Simulation summary

We ran r²SCAN on Mg3Cd2O5 (space group P21/m) and found that its cell volume is 876.8 Å³ and its number of atoms in the cell is 80. We ran r²SCAN on Y4GaSbN (space group Cmcm) and found that its volume of the unit cell is 673.4 Å³ and its number of formula units Z is 4. We ran PET-OMat-S+D3(BJ) (machine-learned potential) on CdN$_3$ (space group P2$_1$/c) and found that its volume of the conventional unit cell (16 atoms) is 239.4 Å³. We ran r²SCAN+rVV10 on Ba$_4$SnS$_5$ (space group R$\bar{3}$m) and found that its conventional cell volume (hexagonal axes, Z = 3) is 929.7 Å³. When Am2(CN2)3 (space group C2/m) is calculated with r²SCAN, the unit cell volume is 304.0 Å³ and the number of formula units Z is 2. We ran HSE06 on CoCu$_6$Al$_7$ (space group P2/m) and found that its volume of the conventional unit cell is 180.0 Å³ and its number of atoms in the cell is 14. When Zn2Sc2Zr (space group I4/mmm) is calculated with AM05, the unit cell volume is 191.6 Å³ and the number of formula units Z is 2. We ran AM05 on NbO (space group Pm-3m) and found that its unit cell volume (6 atoms) is 73.73 Å³. When RbLi5Bi2 (space group P3m1) is calculated with PET-OMat-S+D3(BJ) (machine-learned potential), the volume of the unit cell is 204.0 Å³ and the number of formula units Z is 1. When Mn$_2$BS$_4$ (space group Fd$\bar{3}$m) is calculated with PBE, the volume of the unit cell (Z = 8) is 773.9 Å³. When NbW3Se8 (space group Pm) is calculated with r²SCAN+D3(BJ), the cell volume is 252.8 Å³, the number of formula units Z is 1 and the volume per atom is 21.07 Å³. When KScSe$_2$ (space group R3m) is calculated with HSE06, the conventional cell volume (hexagonal axes) is 315.8 Å³ and the number of atoms in the cell is 12. We ran PBEsol on MgZnIn$_4$O$_8$ (space group F$\bar{4}$3m) and found that its conventional cell volume is 715.3 Å³ and its number of formula units Z is 4. When CaCd$_2$As$_2$ (space group P$\bar{3}$m1) is calculated with r²SCAN, the conventional cell volume is 121.2 Å³ and the number of formula units Z is 1. When Y6Fe2Sb (space group Immm) is calculated with r²SCAN, the conventional cell volume is 953.6 Å³ and the number of atoms in the cell is 36. When Ga$_3$InN$_4$ (space group Amm2) is calculated with GFN1-xTB (tight binding), the conventional cell volume is 221.5 Å³ and the number of formula units Z is 2. When Ba$_2$Ca$_2$PBiS (space group I4mm) is calculated with r²SCAN, the cell volume V is 473.8 Å³ and the number of formula units Z is 2. When LaSb (space group P4/mmm) is calculated with r²SCAN+rVV10, the unit cell volume is 59.96 Å³, the number of atoms in the cell is 2 and the volume per atom is 29.98 Å³. When La3CuSnSe7 (space group P63) is calculated with PBEsol, the unit cell volume (Z = 2) is 610.1 Å³. When Cr3Si-type Nb$_3$Rh is calculated with PBEsol, the unit cell volume (8 atoms) is 133.1 Å³ and the volume per atom is 16.63 Å³. When K$_2$C$_2$O$_5$ (space group P2$_1$) is calculated with r²SCAN, the unit cell volume is 259.0 Å³ and the number of formula units Z is 2. When Ba$_2$Mg$_2$P$_2$O (space group I4/mmm) is calculated with mBEEF, the unit-cell volume (Z = 2) is 314.0 Å³. We ran PET-OMAD-S (machine-learned potential) on Al3As2Sb (space group I-4m2) and found that its unit cell volume (12 atoms) is 298.3 Å³ and its volume per atom is 24.86 Å³. When Cu$_9$Sc$_5$Se$_{12}$ (space group Cm) is calculated with r²SCAN+rVV10, the volume of the conventional unit cell is 1004 Å³ and the number of formula units Z is 2.